Calculated properties

compound	symmetry	method	remark	net magnetic moment per f.u. [Bohr magnetons]
tetragonal PbAl2Te4 (lead aluminum telluride)	I422	r²SCAN+rVV10	-	0.00
cubic FeIr2Ge (iron iridium germanide)	Fm-3m	AM05	another spin order may be lower	3.79
trigonal SSeZr	P3m1	r²SCAN+rVV10	-	0.00
tetragonal AlBCdO4	I-4	r2SCAN meta-GGA	-	0.00